Simulation summary

At the r2SCAN+rVV10 level, CaAu2SiTe4 in I222 shows a field gradient Vzz (Te) of 39.4 ×10²¹ V/m² and a field gradient's asymmetry (Te) of 1. According to r²SCAN, Ta5Ru6Rh in Immm has a field gradient Vzz (Rh) of -3.76 ×10²¹ V/m² and a field gradient's asymmetry (Rh) of 0.11. At the r2SCAN+rVV10 level, Cs2TiTeSe2 in Cmcm shows a field gradient Vzz (Cs) of 5.85 ×10²¹ V/m², a field gradient's asymmetry (Cs) of 0.79, a quadrupole coupling size (Cs) of 0.485 MHz, a highest NQR line (Cs) of 0.097 MHz, a field gradient Vzz (Ti) of 2.54 ×10²¹ V/m² and a field gradient's asymmetry (Ti) of 0.57. According to r²SCAN, intermetallic YAlSn2 in P4/mmm has a field gradient Vzz (Sn) of 16.7 ×10²¹ V/m² and a field gradient's asymmetry (Sn) of 0.46. According to r²SCAN, intermetallic Ru2CrAl in P4/mmm has a field gradient Vzz (Ru) of 0.61 ×10²¹ V/m², a field gradient's asymmetry (Ru) of 0.00, a quadrupole coupling size (Ru) of 6.76 MHz, a highest NQR line (Ru) of 2.03 MHz, a field gradient Vzz (Cr) of -2.36 ×10²¹ V/m² and a field gradient's asymmetry (Cr) of 0.00. According to r²SCAN, LaNiPdSn2 in P4/nmm has a field gradient Vzz (La) of 2.45 ×10²¹ V/m², a field gradient's asymmetry (La) of 0.00, a quadrupole coupling size (La) of 12.2 MHz, a highest NQR line (La) of 2.61 MHz, a field gradient Vzz (Ni) of -1.28 ×10²¹ V/m² and a field gradient's asymmetry (Ni) of 0.00. According to r2SCAN+U, bismuth zinc nickel oxide (Bi2ZnNiO6) in P21/c has a field gradient Vzz (Bi) of -17.2 ×10²¹ V/m², a field gradient's asymmetry (Bi) of 0.47, a quadrupole coupling size (Bi) of 175 MHz, a highest NQR line (Bi) of 28.7 MHz, a field gradient Vzz (Zn) of 3.26 ×10²¹ V/m² and a field gradient's asymmetry (Zn) of 0.46. According to r²SCAN, intermetallic Y6NiPd in Pmc21 has a field gradient Vzz (Ni) of 6.47 ×10²¹ V/m², a field gradient's asymmetry (Ni) of 0.63, a quadrupole coupling size (Ni) of 25.4 MHz, a highest NQR line (Ni) of 13.5 MHz, a field gradient Vzz (Pd) of 14.7 ×10²¹ V/m² and a field gradient's asymmetry (Pd) of 0.36. According to r²SCAN, Pt2Al in Pnma has a field gradient Vzz (Al) of 1.72 ×10²¹ V/m², a field gradient's asymmetry (Al) of 0.12, a quadrupole coupling size (Al) of 6.11 MHz and a highest NQR line (Al) of 1.83 MHz. At the r2SCAN+rVV10 level, UI2Br2 in C2/c shows a field gradient Vzz (I) of 9.61 ×10²¹ V/m², a field gradient's asymmetry (I) of 0.20, a quadrupole coupling size (I) of 160 MHz, a highest NQR line (I) of 47.6 MHz, a field gradient Vzz (Br) of -10.4 ×10²¹ V/m² and a field gradient's asymmetry (Br) of 0.36. According to r²SCAN, chromium platinum germanide (Cr2Pt9Ge) in P4/mmm has a field gradient Vzz (Ge) of 0.23 ×10²¹ V/m², a field gradient's asymmetry (Ge) of 0.00, a quadrupole coupling size (Ge) of 1.08 MHz and a highest NQR line (Ge) of 0.181 MHz. According to r2SCAN+rVV10, stannous sulfate in P-1 has a field gradient Vzz (Sn) of -18.4 ×10²¹ V/m², a field gradient's asymmetry (Sn) of 0.06, a field gradient Vzz (S) of 1.38 ×10²¹ V/m², a field gradient's asymmetry (S) of 0.87, a quadrupole coupling size (S) of 2.31 MHz and a highest NQR line (S) of 1.29 MHz. According to r2SCAN+rVV10, C5H6IN3O2 in P212121 has a field gradient Vzz (I) of 7.70 ×10²¹ V/m², a field gradient's asymmetry (I) of 0.94, a quadrupole coupling size (I) of 128 MHz and a highest NQR line (I) of 34.2 MHz. According to r²SCAN, intermetallic CeGdPt6 in P4/mmm has a field gradient Vzz (Gd) of 0.36 ×10²¹ V/m², a field gradient's asymmetry (Gd) of 0.00, a quadrupole coupling size (Gd) of 11.2 MHz and a highest NQR line (Gd) of 5.60 MHz. According to r²SCAN, intermetallic Sc8Ru2Sn in Imm2 has a field gradient Vzz (Ru) of 6.97 ×10²¹ V/m², a field gradient's asymmetry (Ru) of 0.82, a quadrupole coupling size (Ru) of 77.5 MHz, a highest NQR line (Ru) of 21.1 MHz, a field gradient Vzz (Sn) of -3.55 ×10²¹ V/m² and a field gradient's asymmetry (Sn) of 0.57. At the r²SCAN level, Ag2AlGeS4 in I-4 shows a field gradient Vzz (Al) of 0.127 ×10²¹ V/m², a field gradient's asymmetry (Al) of 0.21, a quadrupole coupling size (Al) of 0.450 MHz, a highest NQR line (Al) of 0.134 MHz, a field gradient Vzz (Ge) of -0.88 ×10²¹ V/m² and a field gradient's asymmetry (Ge) of 0.00. According to r²SCAN, Sr2PdZn3 in Pmm2 has a field gradient Vzz (Pd) of 6.72 ×10²¹ V/m², a field gradient's asymmetry (Pd) of 0.06, a quadrupole coupling size (Pd) of 107 MHz and a highest NQR line (Pd) of 32.2 MHz. According to r²SCAN, intermetallic YPd9Zn2 in P4/mmm has a field gradient Vzz (Y) of -1.12 ×10²¹ V/m², a field gradient's asymmetry (Y) of 0.00, a field gradient Vzz (Zn) of -0.32 ×10²¹ V/m², a field gradient's asymmetry (Zn) of 0.00, a quadrupole coupling size (Zn) of 0.944 MHz and a highest NQR line (Zn) of 0.283 MHz. At the r²SCAN level, intermetallic CoPd2Pt5 in I4/mmm shows a field gradient Vzz (Co) of -1.97 ×10²¹ V/m², a field gradient's asymmetry (Co) of 0.13, a quadrupole coupling size (Co) of 20.1 MHz and a highest NQR line (Co) of 4.29 MHz. At the r2SCAN+U level, NaLaCoWO6 in P21 shows a field gradient Vzz (W) of 10.3 ×10²¹ V/m² and a field gradient's asymmetry (W) of 0.16. According to r2SCAN+rVV10, sodium lanthanum actinium telluride (Na2LaAcTe4) in P2/m has a field gradient Vzz (La) of 1.37 ×10²¹ V/m², a field gradient's asymmetry (La) of 0.21, a quadrupole coupling size (La) of 6.83 MHz, a highest NQR line (La) of 1.46 MHz, a field gradient Vzz (Ac) of 4.12 ×10²¹ V/m² and a field gradient's asymmetry (Ac) of 0.37. According to r²SCAN, Ba3Ag2PuO9 in P-3m1 has a field gradient Vzz (Ag) of -1.67 ×10²¹ V/m² and a field gradient's asymmetry (Ag) of 0.14. According to r2SCAN+rVV10, thallium copper thorium telluride (TlCuThTe3) in Cmcm has a field gradient Vzz (Th) of 1.70 ×10²¹ V/m², a field gradient's asymmetry (Th) of 0.30, a quadrupole coupling size (Th) of 128 MHz and a highest NQR line (Th) of 37.8 MHz. At the r²SCAN level, zirconium lead silicide (Zr5Pb3Si) in P63/mcm shows a field gradient Vzz (Pb) of -25.6 ×10²¹ V/m², a field gradient's asymmetry (Pb) of 0.61, a field gradient Vzz (Si) of 3.89 ×10²¹ V/m² and a field gradient's asymmetry (Si) of 0.00.